With r2SCAN, we obtain for Ti4Co4Ge7 in I4/mmm, #139 an ε2^inter(3 eV) of 13 and an ε2^inter(5 eV) of 14.
Calculations on Zr6PtSi2 in P-62m, #189 with r2SCAN yield a ΔHf of -0.7 eV/atom.
With PBEsol, we obtain for a neutral Co-on-Pt antisite (next to 4 Fe, 4 Ni and 4 Pt) in Fe4Co2Pt5Ni5 in Amm2 (32-atom cell) a DOS within ~0.4 eV of EF of 0.855 states/eV per atom, a spin polarization near the Fermi level of -49.14 %, a net spin magnetic moment per cell of 41.53 μ_B and a largest atomic spin magnetic moment of 2.962 μ_B.
Calculations on BaAlSi5O2N7 in P1 with derived from diffusion Monte Carlo on cohesion (with LDA's fixed nodes) and from the RPA on formation and cohesion (on r2SCAN's orbitals) yield a RPA underbinding in the cohesive energy of 0.27 eV/atom.
Calculations on NbOBr3 in P-42_1m, #113 (calculated at 600 K) with r2SCAN+rVV10 yield a κL of 1.3 W/m·K, a kL (no isotope scattering) of 1.3 W/m·K, a lattice thermal conductivity of a polycrystal with 100 nm grains of 1.2 W/m·K, a lattice thermal diffusivity αL of 0.82 mm²/s, a volumetric specific heat at constant volume of 1.54 MJ/(m³ K) and a heat-capacity-weighted anharmonic phonon linewidth as a percentage of frequency of 6.3.
With r2SCAN shifted to the HSE06 gap, we obtain for CaCm2S4 in I-42d, #122 a long-wavelength index of refraction of 2.63, an electronic part of the relative permittivity (εel) of 6.90, an index of refraction n for 589 nm light of 2.79, a birefringence in the long-wavelength limit of 0.019, a birefringence value (Δn) at λ = 589 nm of 0.021 and an Abbe value of 12.
With HSE06, we obtain for Au2AsP2 in C2/m, #12 a calculated smallest direct gap of 0.52 eV and a calculated E_gap with SO coupling of 0.00 eV.
Calculations on NH4BAsO4F in Cc with r2SCAN+rVV10 and r2SCAN (remark: signs depend on the cell's orientation) yield a piezoelectric charge coefficient d11 of 0.1 pC/N, a piezoelectric charge coefficient d12 of -0.6 pC/N, a piezoelectric charge coefficient d13 of -0.8 pC/N, a piezoelectric charge coefficient d15 of 0.3 pC/N, a piezoelectric charge coefficient d24 of -0.4 pC/N and a piezoelectric charge coefficient d26 of -4.2 pC/N.
With DD-r2SCANH, we obtain for K3PS3 in R3m, #160 a calculated minimum direct band gap of 4.799 eV.
Calculations on Ag7In2Ga2 in C2/m with r2SCAN yield an energy width ΔE of the hyperbolic window of 0.00 eV and a mean imaginary part of the interband dielectric function from 800 to 2500 nm of 61.
Calculations on the (001) surface of Th4Cr2Co2Si6CSe2 in I4/mmm, #139 with r2SCAN yield a surface energy of 0.4 J m-2.
With r2SCAN, we obtain for Ca2CuGe in P2_1/m, #11 a Js of 0.026 T and a degree of spin polarisation at the Fermi energy of 8 %.
With r2SCAN, we obtain for the (110) surface of wurtzite-stannite Cu2MnSiSe4 (outermost layer MnSe, subsurface CuSe, from the bulk band edges) a surface electron affinity of 3.9 eV.
Calculations on ordered HgTe0.25S0.75 in Pmn2_1, #31 with r2SCANh yield a ΔHf of -0.2 eV/atom.
Calculations on YbMoO4Cl in P-1, #2 with r2SCAN shifted to the HSE06 gap yield a direct optical absorption onset E_onset at 1 μm⁻¹ of 3.58 eV, a calculated excess of the optical onset over the energy gap of 0.05 eV, a direct optical absorption onset E_onset at 10 μm⁻¹ of 3.64 eV, an absorption coefficient at 589 nm from direct transitions of 0.00 per μm and an ideal solar conversion efficiency of a 0.5 micron thick PV cell without phonon-assisted absorption of 0.9 %.
Calculations on monolayer MoSSe (S side down) on As(0001) with r2SCAN+rVV10 yield an unrelaxed W_sep of 0.278 J m-2, an equilibrium interlayer distance deq of 3.318 Å, a contact work function of 4.359 eV and a sheet-induced vacuum level shift of -0.461 eV.